Task: estimate the r2SCAN result for Ca4Au (space group Pm-3m).
Answer: V/N 38.8 A^3/atom